Calculated properties

Within r2SCAN, AgBi₂Se₃F [P2₁/m] is found to have a formation energy relative to the convex hull of 56 meV per atom, a cohesive energy (E_coh) of 3.00 eV atom⁻¹, a ρ of 7.51 g/cc and a formation energy with SOC of -0.636 eV atom⁻¹.

Within r2SCAN, InGaAl2O6 [C2/c] is found to have a formation energy relative to the convex hull of 104 meV per atom, a cohesive energy (E_coh) of 5.48 eV atom⁻¹ and a ρ of 4.79 g/cc.

KAg₂YBr₆ [R3] was studied in r2SCAN+rVV10, where its formation energy relative to the convex hull equals 41 meV per atom, its cohesive energy (E_coh) equals 3.45 eV atom⁻¹ and its ρ equals 4.47 g/cc.

K2Zn3RuF12 [R-3m] was studied in r2SCAN, where its formation energy relative to the convex hull equals 71 meV per atom, its cohesive energy (E_coh) equals 3.80 eV atom⁻¹ and its ρ equals 3.56 g/cc.

In experiments on NH4Br (solid, Pm-3m), the density is 2.429 g/cm³ (298 K, cubic). δ-ammonium bromide was studied in r2SCAN+rVV10, where its formation energy relative to the convex hull equals 0.0 meV per atom, its cohesive energy (E_coh) equals 3.20 eV atom⁻¹ and its ρ equals 2.57 g/cc.

C12H32Cl2MgN4O6 [P-1] was studied in r2SCAN+rVV10, where its formation energy relative to the convex hull equals 122 meV per atom, its cohesive energy (E_coh) equals 4.17 eV atom⁻¹ and its ρ equals 1.39 g/cc.

Ag(HF₂)F₂ [Cmcm] was studied in r2SCAN+rVV10, where its formation energy relative to the convex hull equals 48 meV per atom, its cohesive energy (E_coh) equals 2.80 eV atom⁻¹ and its ρ equals 4.30 g/cc.

Within r2SCAN+U, MgMn₃(P₂O₇)₂ [P2₁/c] is found to have a formation energy relative to the convex hull of 59 meV per atom and a ρ of 3.59 g/cc.

Within r2SCAN+rVV10, SrBiSe₃ [C2/m] is found to have a formation energy relative to the convex hull of 142 meV per atom, a cohesive energy (E_coh) of 3.57 eV atom⁻¹, a ρ of 5.53 g/cc and a formation energy with SOC of -1.000 eV atom⁻¹.

Within r2SCAN+rVV10, Rb₄Ac₃ScS₈ [R-3m] is found to have a formation energy relative to the convex hull of 49 meV per atom, a cohesive energy (E_coh) of 4.82 eV atom⁻¹, a ρ of 4.52 g/cc and a formation energy with SOC of -2.094 eV atom⁻¹.

ThTl₂Po₃ [C2/m] was studied in r2SCAN+rVV10, where its formation energy relative to the convex hull equals 0.0 meV per atom, its cohesive energy (E_coh) equals 3.77 eV atom⁻¹, its ρ equals 9.05 g/cc and its formation energy with SOC equals -0.592 eV atom⁻¹.

Within r2SCAN+U, Ra₂LaWO₆ [R-3m] is found to have a formation energy relative to the convex hull of 8 meV per atom and a ρ of 8.71 g/cc.